{"formula": "Ni2NbIn", "sg": "Fm-3m", "xc": "r²SCAN", "unit-cell volume [Å³]": 231.4, "number of atoms in the cell": 16, "volume per atom [Å³]": 14.46}
{"formula": "RbMn3CrS4", "sg": "No. 3", "xc": "r²SCAN", "unit cell volume (Z = 1) [Å³]": 227.9}